| formula | space group | method | result |
|---|---|---|---|
| LaGaSe₂ | Cm | optB88-vdW | cell volume (Z = 4) 410.7 Å³ |
| LuMg₂₄Al₁₅N₃₂ | P1 | r2SCANh | cell volume (72 atoms) 787.0 Å³; volume per atom 10.93 Å³ |
| RuCuAl | F-43m | MS2 | cell volume 175.7 Å³; number of formula units Z 4 |
| Y₃PtZn₂ | P3̄m1 | r2SCAN | cell volume (6 atoms) 131.7 Å³ |
| Y6MnSn2S14 | P3 | r2SCAN | cell volume 507.6 Å³; number of formula units Z 1 |
| AgPb₂SbTe₄ | Cmmm | PBE | cell volume 516.6 Å³; number of formula units Z 2 |
| ZrSSe | R3m | PBE+D3(BJ) | cell volume (hexagonal axes) 205.0 Å³; number of formula units Z 3; volume per atom 22.78 Å³ |
| LaBiMn2O6 | Pmn21 | PBE | cell volume 244.4 Å³; number of formula units Z 2 |
| Zn₂Hg₂SSe₂Te | Amm2 | MACE-MPA-0 (machine-learned potential) | cell volume (16 atoms) 444.2 Å³; volume per atom 27.76 Å³ |
| Zn₃In₂S₆ | P3m1 | revPBE | cell volume 252.6 Å³; number of formula units Z 1 |
| Rb2(N3)I | P4/mbm | r2SCAN+rVV10 | cell volume (12 atoms) 306.4 Å³ |
| AcCu₃O₄ | Pm3̄n | r2SCAN | cell volume (Z = 2) 200.6 Å³ |
| TlInS | Cmcm | PBEsol | cell volume 320.9 Å³; number of formula units Z 4 |
| chalcopyrite cadmium silicon phosphide | - | MS-B86bl | cell volume (Z = 4) 343.6 Å³ |
| Nb₃Te | Pm3̄n | r2SCAN | cell volume (8 atoms) 146.3 Å³; volume per atom 18.29 Å³ |
| CsRbSn₂I₆ | Pmn2₁ | r2SCAN+rVV10 | cell volume 885.8 Å³; number of atoms in the cell 20 |
| bcc magnesium metal | - | MEAM (force field) | cell volume 45.66 Å³; number of atoms in the cell 2 |
| SnZrN₂ | Ima2 | PET-OMAD-S (machine-learned potential) | cell volume 271.3 Å³; number of formula units Z 4; volume per atom 16.96 Å³ |
| Sr3SiC2O4 | Pnma | r2SCAN | cell volume (40 atoms) 720.4 Å³; volume per atom 18.01 Å³ |
| TaWMoP3 | Cm | r2SCAN | cell volume (Z = 2) 178.7 Å³ |
| LiScPt | P2₁/m | r2SCAN | cell volume 102.0 Å³; number of atoms in the cell 6 |
| AgInSn₂ | P6̄m2 | WC | cell volume 202.5 Å³; number of atoms in the cell 8 |
| cobalt | Im3̄m | PBE | cell volume 22.20 Å³; number of atoms in the cell 2 |
| Pb₂HfNbO₆ | P4/mmm | PET-OMAD-S (machine-learned potential) | cell volume (10 atoms) 135.4 Å³; volume per atom 13.54 Å³ |
| PbMgAsO4F | C2/c | SevenNet-l3i5 (machine-learned potential) | cell volume (Z = 4) 445.0 Å³; volume per atom 13.91 Å³ |
| sodium trititanate | P2₁/m | optB86b-vdW | cell volume 291.1 Å³; number of atoms in the cell 24 |
| CuPSe | Pmn21 | MACE-MPA-0 (machine-learned potential) | cell volume 108.2 Å³; number of atoms in the cell 6 |
| CsRbAg₆Te₄ | C2/m | MACE-MPA-0 (machine-learned potential) | cell volume 942.3 Å³; number of atoms in the cell 24; volume per atom 39.26 Å³ |
| HfVO₃ | Pnma | r2SCAN+U | cell volume (20 atoms) 222.4 Å³; volume per atom 11.12 Å³ |
| Mg₂Cd₂AsSe₂I | P1 | PET-OMat-S (machine-learned potential) | cell volume (8 atoms) 247.1 Å³ |
| Ti₂GeSi₃ | C2 | PBEsol | cell volume 170.6 Å³; number of formula units Z 2; volume per atom 14.22 Å³ |
| Na2Co2Si2O7 | C2 | r2SCAN | cell volume 331.2 Å³; number of formula units Z 2 |